{"compound": "BaMoSbO6", "space_group": "P312", "method": "r2SCAN+U", "CV,m at 50 K [J/(mol K)]": 37.8, "CV,m at 100 K [J/(mol K)]": 77.4, "CV,m at 200 K [J/(mol K)]": 135.9, "CV,m at 298 K [J/(mol K)]": 170.1, "CV,m at 600 K [J/(mol K)]": 207.9, "CV,m at 1000 K [J/(mol K)]": 217.8}
{"compound": "Ni2PdF8", "space_group": "C2/m", "method": "r2SCAN+U", "CV,m at 50 K [J/(mol K)]": 35, "CV,m at 100 K [J/(mol K)]": 100, "CV,m at 200 K [J/(mol K)]": 186, "CV,m at 298 K [J/(mol K)]": 224, "CV,m at 600 K [J/(mol K)]": 260, "CV,m at 1000 K [J/(mol K)]": 270}
{"compound": "CsAlF4·2H2O", "space_group": "C2/c", "method": "DFT-r2SCAN", "CV,m at 50 K [J/(mol K)]": 44, "CV,m at 100 K [J/(mol K)]": 85, "CV,m at 200 K [J/(mol K)]": 145, "CV,m at 298 K [J/(mol K)]": 181, "CV,m at 600 K [J/(mol K)]": 232, "CV,m at 1000 K [J/(mol K)]": 257}
{"compound": "BaCuF4", "space_group": "Cmc2_1", "method": "DFT-r2SCAN", "CV,m at 50 K [J/(mol K)]": 35.4, "CV,m at 100 K [J/(mol K)]": 78.6, "CV,m at 200 K [J/(mol K)]": 118.8, "CV,m at 298 K [J/(mol K)]": 133.2, "CV,m at 600 K [J/(mol K)]": 145.2, "CV,m at 1000 K [J/(mol K)]": 148.2}
{"compound": "tungsten trioxide (WO3)", "space_group": "P2_12_12_1", "method": "DFT-r2SCAN", "CV,m at 50 K [J/(mol K)]": 10.8, "CV,m at 100 K [J/(mol K)]": 30.4, "CV,m at 200 K [J/(mol K)]": 57.6, "CV,m at 298 K [J/(mol K)]": 72.4, "CV,m at 600 K [J/(mol K)]": 90.0, "CV,m at 1000 K [J/(mol K)]": 96.0, "experimental value": "WO3 (P21/c): heat capacity = 73.76 J/(mol K) (298 K)"}
{"compound": "LaCuMnSe3", "space_group": "P21/m", "method": "DFT-r2SCAN", "CV,m at 50 K [J/(mol K)]": 63.0, "CV,m at 100 K [J/(mol K)]": 114.0, "CV,m at 200 K [J/(mol K)]": 139.2, "CV,m at 298 K [J/(mol K)]": 144.6, "CV,m at 600 K [J/(mol K)]": 148.2, "CV,m at 1000 K [J/(mol K)]": 149.4}
{"compound": "Ba2PN3", "space_group": "P-1", "method": "DFT-r2SCAN", "CV,m at 50 K [J/(mol K)]": 34.2, "CV,m at 100 K [J/(mol K)]": 62.4, "CV,m at 200 K [J/(mol K)]": 93.0, "CV,m at 298 K [J/(mol K)]": 112.2, "CV,m at 600 K [J/(mol K)]": 136.2, "CV,m at 1000 K [J/(mol K)]": 144.6}
{"compound": "potassium tetrafluoroaluminate (KAlF4)", "space_group": "P2_1/m", "method": "DFT-r2SCAN", "CV,m at 50 K [J/(mol K)]": 21.6, "CV,m at 100 K [J/(mol K)]": 55.2, "CV,m at 200 K [J/(mol K)]": 99.6, "CV,m at 298 K [J/(mol K)]": 120.6, "CV,m at 600 K [J/(mol K)]": 141.0, "CV,m at 1000 K [J/(mol K)]": 146.4}
{"compound": "MgBeSn2P4", "space_group": "I-4", "method": "DFT-r2SCAN", "CV,m at 50 K [J/(mol K)]": 36.8, "CV,m at 100 K [J/(mol K)]": 83.2, "CV,m at 200 K [J/(mol K)]": 144.8, "CV,m at 298 K [J/(mol K)]": 170.4, "CV,m at 600 K [J/(mol K)]": 191.2, "CV,m at 1000 K [J/(mol K)]": 196.8}
{"compound": "Cs2NpBr6", "space_group": "Fm-3m", "method": "r2SCAN+rVV10", "CV,m at 50 K [J/(mol K)]": 145.8, "CV,m at 100 K [J/(mol K)]": 193.5, "CV,m at 200 K [J/(mol K)]": 215.1, "CV,m at 298 K [J/(mol K)]": 220.5, "CV,m at 600 K [J/(mol K)]": 223.2, "CV,m at 1000 K [J/(mol K)]": 224.1}
{"compound": "AgBi4F13", "space_group": "I-4", "method": "DFT-r2SCAN", "CV,m at 50 K [J/(mol K)]": 112, "CV,m at 100 K [J/(mol K)]": 236, "CV,m at 200 K [J/(mol K)]": 362, "CV,m at 298 K [J/(mol K)]": 405, "CV,m at 600 K [J/(mol K)]": 437, "CV,m at 1000 K [J/(mol K)]": 445}
{"compound": "Ca6MoO8", "space_group": "I4/mmm", "method": "r2SCAN+U", "CV,m at 50 K [J/(mol K)]": 27, "CV,m at 100 K [J/(mol K)]": 112, "CV,m at 200 K [J/(mol K)]": 248, "CV,m at 298 K [J/(mol K)]": 306, "CV,m at 600 K [J/(mol K)]": 354, "CV,m at 1000 K [J/(mol K)]": 368}